MgCd3O4 (#65) by DFT (PBEsol) → calculated band gap 0.00 eV
SnCa3Te4 (#221) by HSE06 hybrid DFT → calculated least direct gap 0.70 eV